Within LDA (rigid bands), F–Si2Ge1–H stretched by 1.2% and carrying 15×10¹² e⁻/cm² is found to have a bandgap Stark shift of -62 meV. SrSiF6 (strontium hexafluorosilicate) (F-43m, cubic) was studied in DD-RSH-CAM with spin-orbit coupling, where its theoretical bandgap energy equals 15.00 eV. Rb2CuTaS4 (Fddd, orthorhombic) (temperature: 300, bands: hse06, carriers: holes, doping: 19) was studied in strained cells' levels (r2SCAN, without spin-orbit coupling), where its valence-band deformation potential equals 1.3 eV. Within r2SCAN+rVV10, NaAuTe2 (P2_1/c, monoclinic) is found to have a cell volume per atom of 29.9 Å3/atom. c-boron arsenide (+4.5% [111] uniaxial strain, lateral dimensions fixed) was studied in MACE-MPA-0 (machine-learned potential), where its strain energy E_s equals 26.14 meV atom⁻¹ and its applied uniaxial stress (σ > 0 for tension) equals 12.89 GPa. HfSiC2 (P3m1, trigonal) (-2.4% [1-100] uniaxial strain, lateral dimensions fixed) was studied in DFT-PBEsol (remark: doubtful), where its hole eff. mass (directional harmonic avg.) equals 0.682 m_0. Within DFT-r2SCAN, MoAuAl (P4_122, tetragonal) is found to have an incompressibility of 142 GPa. Within DFT-r2SCAN, ZrCuSiAs-type LaZnAsO (P4/nmm, tetragonal) is found to have a formation energy per atom of -2.09 eV per atom. Measurements on unstrained VB2 (P6/mmm) find a resistivity of 13 μΩ cm. Within DFT-PBEsol, AlB2-type VB2 (P6/mmm) (-0.75% uniaxial strain along [11-20]) is found to have an electron-phonon resistivity at 300 K of 7.6 micro-ohm cm. Within r2SCAN+rVV10, TlHfSeS (P3m1, trigonal) is found to have a cell volume per atom of 25.6 Å3/atom. Mn2Cu4GaAl (R-3m, rhombohedral) was studied in DFT-r2SCAN, where its cell volume per atom equals 12.9 Å3/atom. Mg3In3SiGe (Pm, monoclinic) ((1,1) superlattice) was studied in PET-MAD-S 1.6 (machine-learned potential), where its incompressibility equals 35 GPa. Hf2CuZn (Fm-3m, cubic) was studied in DFT-r2SCAN, where its density equals 11.67 g/cm3, its cohesive energy equals 4.66 eV per atom and its N(E_F) equals 0.77 per eV per atom. Within DFT-PBEsol, ZrSb (Fm-3m, cubic) is found to have an incompressibility of 100 GPa. HfZr2NbN4 (P-6m2, hexagonal) was studied in DFT-PBEsol, where its formation energy per atom equals -1.72 eV per atom. Within DFT-r2SCAN, MgZr2OsCu2 (P-3m1, trigonal) is found to have a density of 8.72 g/cm3, a cohesive energy of 5.10 eV per atom and a N(E_F) of 0.41 per eV per atom.